DFT results

Ti3V2Sb(PO4)6 (space group R3) / r2SCAN+U / single-crystal elastic constant C15: 6.2 GPa
MnGa2Te3S (space group P1) / r2SCAN+rVV10 / single-crystal elastic constant C24: 4.6 GPa / single-crystal elastic constant C25: 0.7 GPa / single-crystal elastic constant C26: 4.0 GPa / single-crystal elastic constant C34: 4.4 GPa / single-crystal elastic constant C35: -5.0 GPa / single-crystal elastic constant C36: 0.6 GPa
Cr7TiO12 (space group P1) / r2SCAN+U / single-crystal elastic constant C24: 9.8 GPa / single-crystal elastic constant C25: 1.4 GPa / single-crystal elastic constant C26: 7.3 GPa / single-crystal elastic constant C34: -8.1 GPa / single-crystal elastic constant C35: -8.2 GPa / single-crystal elastic constant C36: -5.2 GPa
Ta2NbTe6 (space group C2/m) / r2SCAN+rVV10 / single-crystal elastic constant C46: 16.3 GPa
RhV2Se4 (space group C2/m) / r²SCAN / single-crystal elastic constant C44: 52.3 GPa / single-crystal elastic constant C55: 41.0 GPa / single-crystal elastic constant C66: 47.6 GPa / single-crystal elastic constant C15: -13.5 GPa / single-crystal elastic constant C25: 5.6 GPa / single-crystal elastic constant C35: 10.2 GPa
C14H15NO3S (space group P21) / r2SCAN+rVV10 / single-crystal elastic constant C44: 7.3 GPa / single-crystal elastic constant C55: 5.9 GPa / single-crystal elastic constant C66: 4.5 GPa / single-crystal elastic constant C15: 1.6 GPa / single-crystal elastic constant C25: 0.2 GPa / single-crystal elastic constant C35: -1.6 GPa
Bi2MgPdO6 (space group P21/c) / r²SCAN / single-crystal elastic constant C44: 78.1 GPa / single-crystal elastic constant C55: 70.0 GPa / single-crystal elastic constant C66: 63.4 GPa / single-crystal elastic constant C15: -13.7 GPa / single-crystal elastic constant C25: -5.2 GPa / single-crystal elastic constant C35: -0.8 GPa
ZrGeAs (space group P4/nmm) / r²SCAN / single-crystal elastic constant C11: 226 GPa / single-crystal elastic constant C12: 67.2 GPa / single-crystal elastic constant C13: 61.5 GPa / single-crystal elastic constant C33: 224 GPa / single-crystal elastic constant C44: 44.7 GPa / single-crystal elastic constant C66: 118 GPa